r2SCAN+rVV10 predicts that tetragonal ClF$_2$Ho (P4$_2$/mnm) has a unit-cell volume (16 atoms) of 327.4 Å³. PET-MAD-S 1.6 (machine-learned potential) gives monoclinic F$_8$PdPt (C2) a conventional cell volume of 254.5 Å³ and a number of atoms in the cell of 20. SevenNet-0 (machine-learned potential) predicts that tetragonal SbScSe (P4/nmm) has a volume of the unit cell (6 atoms) of 149.4 Å³. PBE+U predicts that rhombohedral BiFeO3 (R3c) has a unit cell volume (hexagonal axes, 30 atoms) of 384.3 Å³. r2SCAN+U predicts that monoclinic Fe$_3$Na$_7$O$_{10}$ (C2/m) has a conventional cell volume (40 atoms) of 437.6 Å³. GGA-PBEsol gives cubic MgNbNi$_2$ (Fm-3m) a cell volume V (16 atoms) of 219.1 Å³ and a volume per atom of 13.69 Å³. r²SCAN gives tetragonal Fe$_2$Ir$_5$Sc (I4/mmm) a unit-cell volume of 226.9 Å³ and a number of formula units Z of 2. r2SCAN+U predicts that orthorhombic Co$_2$O$_{10}$Sr$_7$ (Imm2) has a volume of the unit cell of 581.0 Å³ and a number of formula units Z of 2. r²SCAN gives cubic F$_6$GaSc (Fm-3m) a unit cell volume of 472.6 Å³ and a number of atoms in the cell of 32. optB88-vdW predicts that rhombohedral C$_3$H$_{12}$AlN (R3m) has a cell volume (hexagonal axes, Z = 3) of 468.7 Å³. GGA-PBE predicts that orthorhombic ordered Hf$_{0.5}$Ti$_{0.5}$Ge (Pmma) has a unit-cell volume of 141.2 Å³, a number of atoms in the cell of 8 and a volume per atom of 17.65 Å³. GGA-PBEsol predicts that tetragonal SiTaZr (P4/nmm) has a volume of the unit cell (6 atoms) of 106.6 Å³ and a volume per atom of 17.77 Å³.